1. CsGdS2 (#194), at a temperature of 600 K: r2SCAN+rVV10 lattice thermal conductivity within one 100 nm grain (a) 1.7 W/(m K), lattice thermal conductivity within one 100 nm grain (b) 1.7 W/(m K), lattice thermal conductivity within one 100 nm grain (c) 0.90 W/(m K)
2. AlF3 (Im-3): r2SCAN meta-GGA electron Frohlich coupling 3.05, electron polaron binding 259 meV, electron polaron mass 1.1 m_e, mean longitudinal polar phonon 81 meV
3. Ag2SnTe2S (#36): r2SCAN+SOC (remark: The undoped crystal's own electrons and holes change the coefficient by 10 μV/K or more up to 10¹⁹ per cm³ at 300 K, up to 10²⁰ at 600 K and up to 10²⁰ at 900 K, and the second set's often at heavier doping and lower temperature too. Those values, of which some even have their sign reversed, hang on the gap, and on giving electrons and holes the same relaxation time. r2SCAN usually makes a gap too narrow. HSE06 gives these bands a gap of 0.52 eV) undoped Seebeck coefficient (300 K) -196 μV/K, undoped Seebeck coefficient (600 K) -113 μV/K, undoped Seebeck coefficient (900 K) -87 μV/K
4. Ca2FeRhO6 (#14): r2SCAN+U computed band gap 0.09 eV
5. Sr3Hg2Sb4 (#12), 121Sb Mössbauer parameters: r2SCAN+rVV10 mean isomer shift against InSb 0.02 mm/s
6. BaZnGa (C2/m): r2SCAN meta-GGA absorption of a small sphere in water (400 to 700 nm) 16 μm²/μm³, absorption of a small sphere in water (700 to 1350 nm) 7.6 μm²/μm³
7. Mg2Ni3Si2 (#51): r2SCAN meta-GGA resistivity times mean free path along worst axis 27.2 ×10⁻¹⁶ Ω m²
8. BaAl (#63): MS1 (remark: doubtful: it relaxed to a cell whose proportions differ from the given one's by over 8%) volume 38.7 Å³/atom
9. Zr4Co7Ga6 (#229): r2SCAN meta-GGA states at the Fermi level 0.55 per eV per atom
10. LaCuAlGe2 (#119): r2SCAN meta-GGA electrons per atom (filled shells, Al 3p) 2.0, band centre from the Fermi level (filled shells, Al 3p) -4.76 eV, electrons per atom (filled shells, Ge 4s) 1.3, band centre from the Fermi level (filled shells, Ge 4s) -8.93 eV, electrons per atom (filled shells, Ge 4p) 3.0, band centre from the Fermi level (filled shells, Ge 4p) -3.38 eV
11. Fm-3m Ir (100)/C2/c Bi2Ti4O11 (100) interface: r2SCAN+rVV10 shortest distance across 2.05 Å, interface dipole 1.25 eV
12. CdZn2In2O6 (R3m), -3% biaxial strain in the (11-20) plane: GGA-PBEsol computed band gap 0.45 eV